Computed values

orthorhombic CuAg8 (Immm, no. 71); r2SCAN; distance to the convex hull 42 meV per atom; cohesive energy per atom 2.94 eV atom⁻¹; Fermi-level density of states 0.26 per eV per atom; bare Sommerfeld coefficient 5.58 mJ/(mol K²); D_calc 10.25 g/cc